Crystal & Symmetry & Functional & Result \\
\hline
Lu2MnTiO6 & #14 & r2SCAN+U & nearest neighbours (Ti–O) 1.94 Å; nearest neighbours (Mn–O) 2.12 Å; nearest neighbours (Lu–O) 2.17 Å \\
MgGaAlTe4 & #82 & r2SCAN+rVV10 & nearest neighbours (Al–Te) 2.63 Å; nearest neighbours (Ga–Te) 2.64 Å; nearest neighbours (Mg–Te) 2.79 Å \\